Computed values

GGA-PBEsol predicts that tetragonal Ti₅Ru₄Rh in P4/mmm has a computed band gap of 0.00 eV.
r²SCAN+U predicts that monoclinic Y₂AlVO₆ in P2₁/c has a gap slope with pressure of -2.3 meV/GPa, a computed gap slope with log volume of 0.48 eV, a computed least direct gap slope with log volume of 0.45 eV, a log moment slope with log volume of 0.14 and a hydrostatic bulk modulus of 208 GPa.
r²SCAN predicts that La2Ni4AlSi3 in P-4m2 has a share of the positive part of the expansion at 300 K that modes with a negative Grüneisen parameter cancel, by r2SCAN of 0.00 % and a mean linear thermal expansion at 300 K in the full quasi-harmonic approximation by r2SCAN of 11.4 10⁻⁶/K.
r²SCAN with HSE06 band edges gives substitutional F on the O site (FO) in tetragonal Tb₂Ti₂O₅S₂ in I4/mmm (site 8g at 0 0.5 0.1) (remark: further charges may be stable) a unpaired electrons (charge +1) of 0.00 and a unpaired electrons (charge 0) of 1.
r²SCAN predicts that Bi substituting for Ca in CaCoF5 in C2/c (1 in 4) (remark: not the ground state) has a lattice constant a of 9.006 Å, a lattice constant b of 6.535 Å, a lattice constant c of 7.599 Å, a mean distance from the doped site to its 7 nearest neighbours of 2.323 Å and a change in volume per atom of 1.725 %.
the RPA on the volume (on r²SCAN's orbitals) predicts that orthorhombic Mg₂(BO₃)(OH) in Pna2₁ has a volume by the RPA of 8.76 Å³ per atom.
r²SCAN gives V10Ga6C in P-31m a magnetisation of 0.023 T and a spin polarisation at Fermi level of -10 %.
r²SCAN+U predicts that orthorhombic calcium ferrate(IV) has a nearest neighbours (Fe–O) of 1.92 Å and a nearest neighbours (Ca–O) of 2.35 Å.